{"formula": "ordered ZnS₀.₁₂₅Se₀.₈₇₅", "sg": "P1", "case": "v_Zn⁰ (site 4 of 6), 32-site supercell", "xc": "DFT (LDA)", "remark": "doubtful: the moment doesn't fit the electron count, so bands are partly filled on this k-mesh", "theoretical largest energy gap near the Fermi level [eV]": 1.195, "theoretical energy separation between the highest filled and lowest empty states [eV]": 0.000}
{"formula": "I4/mcm CuAl2(101) on Fm-3m MgO(100)", "xc": "r2SCAN+rVV10", "remark": "this method failed a lab check: work of separation", "ideal work of separation [J/m^2]": 0.717}